First-principles data

| crystal | space group | system | method | result |
|---|---|---|---|---|
| rhombohedral La2Ru3Pt | R-3m | - | BEEF-vdW | density of states within about 0.2 eV of the Fermi energy 0.780 states/eV per atom |
| tetragonal PtPdZn | I4mm | - | HISS | density of states within about 0.2 eV of the Fermi energy 0.253 states/eV per atom; ⟨v_F⟩ 11.60 10⁵ m/s |
| tetragonal HgCdTeSe | P4/mmm | - | HSE06 | density of states within about 0.2 eV of the Fermi energy 0.225 states/eV per atom; ⟨v_F⟩ 8.325 10⁵ m/s |
| trigonal SrYPt2P2 | P-3m1 | (11-20) slab, 4.1 Å thin film | PBEsol | density of states within about 0.2 eV of the Fermi energy 0.412 states/eV per atom |
| LaMnP2 | R-3m | on the lattice of LaTiP2 | PBEsol | density of states within about 0.2 eV of the Fermi energy 0.425 states/eV per atom; ⟨v_F⟩ 2.302 10⁵ m/s; degree of spin polarisation around E_F -76.41 %; largest atomic spin magnetic moment 2.389 μB |
| orthorhombic Ti5Al | Cmmm | - | vdW-DF-cx | density of states within about 0.2 eV of the Fermi energy 1.271 states/eV per atom |
| HfAuN | - | (010) surface slab, thickness t ≈ 10 Å (ordered-cell indices) | PBEsol | density of states within about 0.2 eV of the Fermi energy 0.313 states/eV per atom |
| tetragonal Mg2LuZn4 | I4/mmm | - | PBEsol | density of states within about 0.2 eV of the Fermi energy 0.326 states/eV per atom |